DFT results

When the indium gallium nitride InGa3N4 (P-6m2) is calculated with PET-OMat-S (machine-learned potential), the volume of the unit cell is 100.8 Å³, the number of formula units Z is 1 and the volume per atom is 12.60 Å³.
When PbCsI2Cl (P4/mmm) is calculated with PET-OMAD-S (machine-learned potential), the volume of the unit cell (Z = 1) is 219.9 Å³ and the volume per atom is 43.98 Å³.
When ordered Cd0.5Hg0.5S0.25Te0.75 (Pm) is calculated with Stillinger-Weber (force field), the volume of the unit cell is 250.8 Å³ and the number of atoms in the cell is 8.
We ran LDA on intermetallic GaZn (P4/mmm) and found that its volume of the unit cell (2 atoms) is 31.40 Å³.
When MgK2GeTe4 (I-42m) is calculated with r2SCAN, the volume of the unit cell is 538.4 Å³ and the number of atoms in the cell is 16.
When AuTi4AsC2 (P-6m2) is calculated with MACE-MPA-0 (machine-learned potential), the volume of the unit cell is 109.1 Å³ and the number of formula units Z is 1.
We ran r²SCANh on the sodium palladium hydride Na2PdH4 (I4/mmm) and found that its volume of the unit cell is 180.9 Å³, its number of formula units Z is 2 and its volume per atom is 12.92 Å³.
When intermetallic ThCu3 (P63/mmc) is calculated with r2SCAN, the volume of the unit cell (8 atoms) is 142.8 Å³.
We ran PET-OMat-S (machine-learned potential) on Al3Zr3Si2C4 (P-3m1) and found that its volume of the unit cell is 165.0 Å³ and its number of formula units Z is 1.
When CdNaClBr2 (P21/m) is calculated with r²SCAN+D3(BJ)-ATM, the volume of the unit cell (Z = 2) is 272.6 Å³.
We ran EAM (force field) on intermetallic FeCu3Ni3 (I4mm) and found that its volume of the unit cell (Z = 2) is 160.1 Å³.
When NbTa4PtAl2 (Pm) is calculated with PET-OMAD-S (machine-learned potential), the volume of the unit cell (8 atoms) is 132.9 Å³.